First-principles data

## MgZnS2 (I-42d)
PET-OMAD-S+D3(BJ) (machine-learned potential) results
energy relative to the R3m structure: -8.47 meV/atom